Formula	Symmetry	Theory	ε<sub>∞</sub> (r2SCAN)
tetragonal MgAl<sub>2</sub>SnAs<sub>4</sub>	I-42m	r2SCAN, on the structure from HSEsol	8.90